BeMn2 (space group I4/mcm); r2SCAN; cell volume V (12 atoms) 140.3 Å³; volume per atom 11.69 Å³
F8GeV (space group Pmna); r2SCAN+U+rVV10; volume of the conventional unit cell 236.4 Å³; number of formula units Z 2; volume per atom 11.82 Å³
MgNb2O9Sr3 (space group P-3m1); r2SCAN; cell volume V 192.8 Å³; number of formula units Z 1
ClO3ScSr2 (space group P4/nmm); r2SCAN; volume of the unit cell 236.4 Å³; number of atoms in the cell 14
Ti8C2N3 (space group C2/m); PBEsol; volume of the conventional unit cell (26 atoms) 301.5 Å³
AgAuLaY3 (space group I4/mmm); HSE06; unit cell volume 669.9 Å³; number of atoms in the cell 24; volume per atom 27.91 Å³
Ag2Ba6Zn (space group Immm); r2SCAN; unit cell volume 1575 Å³; number of atoms in the cell 36
Ag2HgGeS4 (space group I-42m); PET-OMAD-S+D3(BJ) (machine-learned potential); volume of the conventional unit cell (Z = 2) 347.2 Å³